Calculated properties

Within MACE-MPA-0 (machine-learned potential), BaBi2 in C2/m is found to have a unit cell volume (Z = 4) of 480.8 Å³. AuBGeS4 in I-4 was studied in r2SCAN, where its unit cell volume (14 atoms) equals 274.5 Å³. Within PET-OMAD-S (machine-learned potential), Cu2ZnHfS4 in I-4 is found to have a unit cell volume of 307.3 Å³ and a number of atoms in the cell of 16. Within r2SCAN, Li6AsBi in Amm2 is found to have a unit cell volume of 293.4 Å³ and a number of formula units Z of 2. Ti3MoSi4 in Pm was studied in r2SCAN, where its unit cell volume equals 116.1 Å³ and its number of formula units Z equals 1. Within vdW-DF2, MgCu4Sn-type MgLaNi4 is found to have a unit cell volume (24 atoms) of 394.9 Å³. Within r2SCAN+rVV10, KLiSrI4 in P2_1/m is found to have a unit cell volume (Z = 2) of 539.1 Å³. Nb2CuCS2 in P3m1 was studied in SevenNet-0 (machine-learned potential), where its unit cell volume (6 atoms) equals 89.23 Å³. Within r2SCAN, Sr3WN3 in P6_3/m is found to have a unit cell volume (Z = 2) of 291.6 Å³. Within r2SCAN-L, NbWSi2C4 in P3m1 is found to have a unit cell volume (8 atoms) of 95.13 Å³. Ba2SrMg9 in R-3m was studied in r2SCAN, where its unit cell volume (hexagonal axes) equals 1118 Å³ and its number of formula units Z equals 3. Within r2SCAN+SOC, LaZrCu2Sb2 in P-3m1 is found to have a unit cell volume of 131.1 Å³ and a number of formula units Z of 1. Within PBEsol, MgIn2SnAs4 in C2 is found to have a unit cell volume of 446.1 Å³, a number of atoms in the cell of 16 and a volume per atom of 27.88 Å³. Within SevenNet-l3i5+D3(BJ) (machine-learned potential), SrSnO2 in P4mm (remark: doubtful: it relaxed to a cell whose proportions differ from the given one's by over 8%) is found to have a unit cell volume (Z = 1) of 64.11 Å³ and a volume per atom of 16.03 Å³. Within PBE, Mn3Cr3O8 in R-3m (remark: not the ground state) is found to have a unit cell volume (hexagonal axes, 42 atoms) of 464.9 Å³. Ca3PbF8 in Pm-3m was studied in HSE06, where its unit cell volume equals 175.4 Å³, its number of atoms in the cell equals 12 and its volume per atom equals 14.62 Å³.